{"compound": "MoRh3Ga2", "space_group": "P4/mmm", "method": "DFT-r2SCAN", "reflectance at 450 nm [%]": 56, "reflectance at 550 nm [%]": 55, "reflectance at 633 nm [%]": 60, "reflectance at 650 nm [%]": 61}
{"compound": "Lu(OH)2Br", "space_group": "P2_1/m", "method": "r²SCAN+rVV10 shifted to the HSE06 gap", "direct absorption edge (α = 1 μm⁻¹) [eV]": 5.74, "calculated blueshift of the absorption onset from the bandgap [eV]": 0.37, "direct absorption edge (α = 10 μm⁻¹) [eV]": 6.18, "direct-transition absorption coefficient α(589 nm) [per μm]": 0.00, "theoretical maximum power conversion efficiency of a 0.5 μm thick solar cell from direct absorption [%]": 0.0}
{"compound": "alpha-Mg3Sb2", "method": "r²SCAN+rVV10 with HSE06 band edges", "p-type pinning level above the valence band edge [eV]": -0.51, "n-type doping limit (E_CBM − E_F) [eV]": -0.31}
{"compound": "HgTe6", "space_group": "C2", "method": "DFT-HSE06", "calculated lowest direct bandgap [eV]": 1.24}
{"compound": "BaPtGe", "space_group": "P2_13", "method": "PBEsol with spin–orbit coupling", "resistivity ρ at 300 K [micro-ohm cm]": 45}
{"compound": "V4Pd5(001) surface", "space_group": "I4/mmm", "system": "3.7 Å slab", "method": "MEAM (force field)", "E_surf [J m-2]": 2.3}
{"compound": "AgAuS", "space_group": "P21/m", "system": "holes", "method": "r²SCAN with spin–orbit coupling", "remark": "The undoped crystal's own electrons and holes change the coefficient by 10 μV/K or more up to 10¹⁸ per cm³ at 600 K and up to 10¹⁹ at 900 K, and the second set's often at heavier doping and lower temperature too. Those values, of which some even have their sign reversed, hang on the gap, and on giving electrons and holes the same relaxation time. r2SCAN usually makes a gap too narrow. HSE06 gives these bands a gap of 0.75 eV", "thermoelectric power at 600 K and a carrier density of 1e+18 cm⁻³ [uV/K]": 236, "thermoelectric power at 600 K and a carrier density of 1e+19 cm⁻³ [uV/K]": 336, "thermoelectric power at 600 K and a carrier density of 1e+20 cm⁻³ [uV/K]": 170, "thermoelectric power at 600 K and a carrier density of 1e+21 cm⁻³ [uV/K]": 64}
{"compound": "In4Ga2As3Sb3", "space_group": "P3m1", "system": "-0.5% uniaxial strain along [1-100]", "method": "DFT-r2SCAN", "cell volume per atom [Å^3/atom]": 30}
{"compound": "LaYMo2C3", "space_group": "Cm", "method": "DFT-r2SCAN", "occupation n_2p per C atom": 3.2, "band center ε_2p − E_F of occupied C states [eV]": -3.57}
{"compound": "Fr3UCl6", "space_group": "P2_1/c", "method": "r²SCAN+U", "average Bader volume of Fr [Å^3]": 45.5, "average Bader volume of U [Å^3]": 21.8, "average Bader volume of Cl [Å^3]": 38.3}
{"compound": "TlSb3S5", "space_group": "P2_1/c", "method": "r²SCAN+rVV10", "effective mass of electrons at an angle of 16° to [10−1] [m₀]": 0.62, "electron effective mass along the b axis [m₀]": 1.3, "effective mass of electrons at an angle of 3° to [101] [m₀]": 1.5}
{"compound": "BeZnSi2As4", "space_group": "I-4", "system": "holes", "method": "HSE06 with spin–orbit coupling", "thermoelectric power at 600 K and a carrier density of 1e+18 cm⁻³ [uV/K]": 572, "thermoelectric power at 600 K and a carrier density of 1e+19 cm⁻³ [uV/K]": 376, "thermoelectric power at 600 K and a carrier density of 1e+20 cm⁻³ [uV/K]": 198, "thermoelectric power at 600 K and a carrier density of 1e+21 cm⁻³ [uV/K]": 80}